At the r²SCAN level, LaIrPtGa5 (Imm2) (remark: metallic, and in good metals electrons carry most of the heat) shows a bulk over shear modulus of 2.44, a longitudinal sound speed of 4.04 km/s, a transverse sound speed of 2.08 km/s, a mean sound speed of 2.33 km/s, a Debye temperature of 262 K and a minimum lattice thermal conductivity of 0.65 W/(m K).

According to r²SCAN, ZrTiCS (P-6m2) (remark: metallic, and in good metals electrons carry most of the heat) has a bulk over shear modulus of 1.41, a longitudinal sound speed of 7.97 km/s, a transverse sound speed of 4.81 km/s, a mean sound speed of 5.32 km/s, a Debye temperature of 657 K and a minimum lattice thermal conductivity of 1.7 W/(m K).

At the r²SCAN level, Sc3PdIn3Ge2 (P-62m) (remark: metallic, and in good metals electrons carry most of the heat) shows a bulk over shear modulus of 2.56, a longitudinal sound speed of 4.54 km/s, a transverse sound speed of 2.30 km/s, a mean sound speed of 2.58 km/s, a Debye temperature of 283 K and a minimum lattice thermal conductivity of 0.69 W/(m K).

At the r²SCAN level, CaLaC4 (C2/m) (remark: metallic, and in good metals electrons carry most of the heat) shows a bulk over shear modulus of 2.14, a longitudinal sound speed of 5.69 km/s, a transverse sound speed of 3.05 km/s, a mean sound speed of 3.41 km/s, a Debye temperature of 399 K and a minimum lattice thermal conductivity of 1.0 W/(m K).

According to r²SCAN, Ni3Ge2 (R-3m) (remark: metallic, and in good metals electrons carry most of the heat) has a bulk over shear modulus of 2.19, a longitudinal sound speed of 5.63 km/s, a transverse sound speed of 3.00 km/s, a mean sound speed of 3.35 km/s, a Debye temperature of 425 K and a minimum lattice thermal conductivity of 1.2 W/(m K).

According to r2SCAN+rVV10, C6H15Cl3N3Sc (P2_1/m) has a bulk over shear modulus of 2.49, a longitudinal sound speed of 3.19 km/s, a transverse sound speed of 1.63 km/s, a mean sound speed of 1.83 km/s, a Debye temperature of 245 K and a minimum lattice thermal conductivity of 0.73 W/(m K).

According to r²SCAN, La2Ni4GaP3 (P-4m2) (remark: metallic, and in good metals electrons carry most of the heat) has a bulk over shear modulus of 1.90, a longitudinal sound speed of 5.67 km/s, a transverse sound speed of 3.16 km/s, a mean sound speed of 3.52 km/s, a Debye temperature of 418 K and a minimum lattice thermal conductivity of 1.1 W/(m K).

At the r²SCAN level, HfNbZn4 (F-43m) (remark: metallic, and in good metals electrons carry most of the heat) shows a bulk over shear modulus of 1.71, a longitudinal sound speed of 5.03 km/s, a transverse sound speed of 2.89 km/s, a mean sound speed of 3.21 km/s, a Debye temperature of 383 K and a minimum lattice thermal conductivity of 0.97 W/(m K).